DFT results

tetragonal Sc4TiRu5 in P4/mmm was studied in r2SCAN, where its free-carrier plasma energy without interband screening equals 6.44 eV, its smallest principal value of unscreened ħω_p equals 5.86 eV, its lowest volume plasmon energy E_p equals 11.12 eV, its solar absorptance of an opaque sample equals 41 %, its daylight transmittance of a 10 nm film equals 27 % and its hyperbolic bandwidth equals 0.00 eV.

Within r2SCAN, hexagonal HfNiP in P63/mmc is found to have a free-carrier plasma energy without interband screening of 4.06 eV, a lowest volume plasmon energy E_p of 20.25 eV, a solar absorptance of an opaque sample of 52 %, a daylight transmittance of a 10 nm film of 32 %, a hyperbolic bandwidth of 0.00 eV and an interband ε_2 averaged over 800–2500 nm of 20.

cubic Co2ZrIn in Fm-3m was studied in r2SCAN, where its free-carrier plasma energy without interband screening equals 3.73 eV, its lowest volume plasmon energy E_p equals 14.48 eV, its solar absorptance of an opaque sample equals 50 %, its daylight transmittance of a 10 nm film equals 22 % and its interband ε_2 averaged over 800–2500 nm equals 17.

orthorhombic SrYNi2Si4 in Amm2 was studied in r2SCAN, where its free-carrier plasma energy without interband screening equals 4.74 eV, its smallest principal value of unscreened ħω_p equals 3.40 eV, its lowest volume plasmon energy E_p equals 15.77 eV, its solar absorptance of an opaque sample equals 47 %, its daylight transmittance of a 10 nm film equals 35 % and its hyperbolic bandwidth equals 0.00 eV.

Within r2SCAN, tetragonal YRuPtSi2 in I-4m2 is found to have a free-carrier plasma energy without interband screening of 4.34 eV, a smallest principal value of unscreened ħω_p of 3.78 eV, a lowest volume plasmon energy E_p of 17.69 eV, a solar absorptance of an opaque sample of 46 %, a daylight transmittance of a 10 nm film of 28 % and a hyperbolic bandwidth of 0.00 eV.

Within r2SCAN, Sr2Au5Si3 in Ibam is found to have a free-carrier plasma energy without interband screening of 3.38 eV, a smallest principal value of unscreened ħω_p of 3.19 eV, a lowest volume plasmon energy E_p of 12.62 eV, a Q_LSP (−ε′/ε″) at 633 nm of 0.50, a solar absorptance of an opaque sample of 35 % and a daylight transmittance of a 10 nm film of 30 %.

SrMg5Zn3 in Cmcm was studied in r2SCAN, where its free-carrier plasma energy without interband screening equals 4.37 eV, its smallest principal value of unscreened ħω_p equals 3.75 eV, its lowest volume plasmon energy E_p equals 10.72 eV, its Q_LSP (−ε′/ε″) at 633 nm equals 1.0, its solar absorptance of an opaque sample equals 25 % and its daylight transmittance of a 10 nm film equals 26 %.

Within r2SCAN, Ba2SrGa2Si2 in Immm is found to have a free-carrier plasma energy without interband screening of 2.25 eV, a smallest principal value of unscreened ħω_p of 0.72 eV, a lowest volume plasmon energy E_p of 10.89 eV, an interband transition threshold of 0.35 eV, a solar absorptance of an opaque sample of 58 % and a daylight transmittance of a 10 nm film of 33 %.

MgHf2Ti in P4/mmm was studied in r2SCAN, where its free-carrier plasma energy without interband screening equals 3.45 eV, its smallest principal value of unscreened ħω_p equals 2.83 eV, its lowest volume plasmon energy E_p equals 15.58 eV, its Q_LSP (−ε′/ε″) at 633 nm equals 0.20, its solar absorptance of an opaque sample equals 39 % and its daylight transmittance of a 10 nm film equals 19 %.

Y2Cu4ZnGe3 in P-4m2 was studied in r2SCAN, where its free-carrier plasma energy without interband screening equals 4.96 eV, its smallest principal value of unscreened ħω_p equals 4.45 eV, its lowest volume plasmon energy E_p equals 15.22 eV, its Q_LSP (−ε′/ε″) at 633 nm equals 0.00, its solar absorptance of an opaque sample equals 41 % and its daylight transmittance of a 10 nm film equals 32 %.

tetragonal Mg2Ag9Zn in P4/mmm was studied in r2SCAN, where its free-carrier plasma energy without interband screening equals 8.41 eV, its smallest principal value of unscreened ħω_p equals 8.32 eV, its lowest volume plasmon energy E_p equals 7.32 eV, its Q_LSP (−ε′/ε″) at 633 nm equals 9.0, its solar absorptance of an opaque sample equals 13 % and its daylight transmittance of a 10 nm film equals 59 %.

tetragonal Sr2Au4Ga3Al in P-4m2 was studied in r2SCAN, where its free-carrier plasma energy without interband screening equals 5.07 eV, its smallest principal value of unscreened ħω_p equals 3.63 eV, its lowest volume plasmon energy E_p equals 11.80 eV, its Q_LSP (−ε′/ε″) at 633 nm equals 0.43, its solar absorptance of an opaque sample equals 31 % and its daylight transmittance of a 10 nm film equals 24 %.